Simulation summary

SG4 run on CdHg2SSe2 in Cm, Te_S defect, sublattice concentration 1/6 (remark: doubtful: it includes the strain energy of another functional's geometry) finished: substitutional energy = 0.38 eV
r2SCAN+rVV10 run on A15 Nb3Ir, Ni_Ir defect, sublattice concentration 1/8 finished: substitutional energy = 1.78 eV
MS-B86bl run on MgTaN2 in I4_1/amd, O_N defect, sublattice concentration 1/16 (remark: doubtful: it includes the strain energy of another functional's geometry) finished: substitutional energy = -2.17 eV
BEEF-vdW run on TaNbCo5Ni in P4/mmm, Fe substituting for Co (next to 8 Co and 4 Nb), 1 in 20 (remark: doubtful: it includes the strain energy of another functional's geometry) finished: substitutional energy = -0.07 eV
PET-OMAD-S (machine-learned potential) run on stannite Cu2CdSiTe4 in I-42m, Ag_Cu defect, sublattice concentration 1/8 finished: substitutional energy = 0.12 eV
DFT-HSE06 run on 2H-BaNiO3 in P6_3/mmc, Mg_Ni defect, sublattice concentration 1/6 (remark: doubtful: it includes the strain energy of another functional's geometry) finished: substitutional energy = 0.78 eV
rVV10 run on mitrofanovite Pt3Te4, Se_Te defect (site 2 of 2), sublattice concentration 1/16 finished: substitutional energy = 0.09 eV
MS0 run on Ca2NiZn7 in C222, Au substituting for Zn (site 2 of 5), 1 in 21 (remark: doubtful: it includes the strain energy of another functional's geometry) finished: substitutional energy = -0.63 eV